First-principles data

magnetoplumbite-type Fe12SrO19 was studied in r2SCANh, where its volume of the conventional unit cell (Z = 2) equals 683.5 Å³.

Zr3Hf2ScN6 (C2/m, No. 12) was studied in PET-OMAD-S (machine-learned potential), where its volume of the conventional unit cell (24 atoms) equals 276.4 Å³.